DFT results

Mg₂In in P6̄2m by isotropic Eliashberg theory in PBEsol -> Tc (isotropic Migdal–Eliashberg) 0.3 K; vs measured: superconducting temperature = 3.2 K
hafnium disulphide in I4₁/amd by r²SCAN, with polar phonons by Feynman's polaron -> large-polaron mass m_pol (electrons) 0.298 m₀, effective mass of the large hole polaron 1.126 m₀
Mg₃NiO₄ in Pm3̄m, double counting: following, kelvin: 600 by PBEsol+DMFT at 600 K -> magnetic-ion share of the DMFT DOS at the gap edge where that share is smaller (0 if gapless or if a wide band sets the gap) 45 %
Li₄SbS₂Br₃ in P2₁/m, compare: mixture by DFT (LDA) -> V0 (LDA) 19.19 Å3/atom, formation energy in the local density approximation -1.235 eV atom⁻¹